First-principles data

Compound; Space group; Method; Remark; Result
BaRhN; P63/mmc, #194; r2SCAN+rVV10; -; net magnetic moment 0.00 μB/formula unit
Ti2AlB2; P63/mmc; r²SCAN; -; magnetic moment 0.00 μB/formula unit
EuCa2SnPb3; C2/c, #15; GGA-PBEsol; another spin order may be lower; magnetic moment 6.96 μB per formula unit
Nb2FeB2; P4/mbm, #127; r²SCAN; -; magnetic moment 0.00 μB/formula unit
Pr3P2; R-3m, #166; r2SCAN+D4; 4f moments left out; net moment per formula unit 0.00 μB
CsPd4AlGe2; P4/mmm; r²SCAN; -; total spin moment per formula unit 0.00 μB
PdFePtNi; Pmmm, #47; revPBE; -; total magnetic moment 4.64 μB/formula unit
TiAg2Pt; P4/mmm; r²SCAN; another spin order may be lower; net moment 1.50 μB/formula unit
AlCrMoO6; P42nm, #102; r2SCAN+U; -; total magnetic moment per formula unit 0.00 μB
MnAuZn2; P4/mmm, #123; GGA-PBEsol; another spin order may be lower; total magnetic moment per formula unit 2.62 μB
LaMg2MnGaP4; P3; r2SCAN+rVV10; -; magnetic moment per formula unit 0.00 μB
CsNpCuS3; Cmcm, #63; HSE; -; total magnetic moment 3.0 μB per formula unit
AcIn; Pm-3m, #221; r²SCAN; -; total magnetic moment 0.00 μB/formula unit
LiNp2I8; P-1, #2; r2SCAN+rVV10; -; net moment per formula unit 7.00 μB
1T-rhodium ditelluride; -; r2SCAN+rVV10; -; magnetic moment per formula unit 0.00 μB
KScBrCl2; Cmcm; r2SCAN+rVV10; -; net moment 0.00 μB/formula unit
WFeIr6; P4/mmm, #123; GGA-PBEsol; -; total spin moment per formula unit 0.00 μB
Ba2GeP2; P21/c, #14; r2SCAN+rVV10; -; magnetic moment 0.00 μB per formula unit
Mn2Ni3AlS8; R-3m, #166; HISS; another spin order may be lower; net moment per formula unit 6.99 μB
Yb2GaSi; Amm2, #38; GGA-PBEsol; -; total magnetic moment per formula unit 0.00 Bohr magnetons
MgFe2O4; I41/amd; PBE0; -; total spin moment 0.00 μB per formula unit
V2Ti2O7; P-1, #2; SCAN+rVV10; other calculations of this phase find no net moment; magnetic moment 4.00 μB/formula unit
SmCo2Ge2; I4/mmm, #139; PBEsol+SOC; other calculations of this phase find no net moment; magnetic moment per formula unit 5.75 μB
La6WO12; R-3, #148; GGA-PBEsol; -; net moment 0.00 μB/formula unit